r2SCAN predicts that CaSc4Al6O16 (C2/m) has a total spin moment per formula unit of 0.00 μB.
r²SCAN+rVV10 gives ammonium chloride phase III a total spin moment per formula unit of 0.00 μB.
r²SCAN+rVV10 gives Sm2C3N6 (R-3c) (remark: 4f moments left out) a total spin moment per formula unit of 0.00 μB.
r2SCAN predicts that TiSc3N4 (Cmmm) has a total spin moment per formula unit of 0.00 μB.
r2SCAN gives alpha-PbO2-type GeO2 (Pbcn) a total spin moment per formula unit of 0.00 μB.
HSE06 gives GaAl5Co2Ti4 (I4/mmm) (remark: another spin order may be lower) a total spin moment per formula unit of 1.59 μB.
r²SCAN+rVV10 predicts that RuNaCsCl6 (C2) has a total spin moment per formula unit of 0.00 μB.
r²SCAN+rVV10 predicts that Sn6GaCa7KTe7O42 (P1) has a total spin moment per formula unit of 0.00 μB.
PBE gives cubic BiFeO3 (remark: doubtful; another spin order may be lower) a total spin moment per formula unit of 3.30 μB.
r²SCAN+U gives fluorite-type manganese(II) fluoride a total spin moment per formula unit of 0.00 μB.
HSE06 predicts that V3HfO8 (Pm) (remark: another spin order may be lower) has a total spin moment per formula unit of 3.0 μB.
HISS gives V2DyO6 (P-31m) (remark: another spin order may be lower) a total spin moment per formula unit of 4.00 μB.
HSE06+D3(BJ) predicts that VHf2S4Se2 (Cm) (remark: another spin order may be lower) has a total spin moment per formula unit of 1.00 μB.
r2SCAN predicts that ZnBeEu2Si2 (Pmmn) has a total spin moment per formula unit of 14.08 μB.
HSE06 gives Cs2K2Tc2O11P2 (R-3m) a total spin moment per formula unit of 0.00 μB.
r2SCAN gives Tl3PS4 (P63) a total spin moment per formula unit of 0.00 μB.